PBEsol run on VCr4Mo2 (R-3m) finished: conventional cell volume (hexagonal axes, 21 atoms) = 265.1 Å³
r2SCAN run on Na3C4S (Immm) finished: conventional cell volume (32 atoms) = 487.4 Å³
MACE-MPA-0 (machine-learned potential) run on zinc-blende GaP (F-43m) finished: conventional cell volume = 167.1 Å³, number of formula units Z = 4
PBEsol run on hexagonal Ru4Mo3Ti (P-6m2, no. 187) finished: conventional cell volume (8 atoms) = 114.7 Å³